DFT results

- Al4P2AsSb [P-4m2]: sX-LDA theoretical smallest direct gap 1.181 eV
- Mg2CdZnO4 [Cm], (001) plane strained biaxially by -0.5%: HISS theoretical smallest direct gap 3.836 eV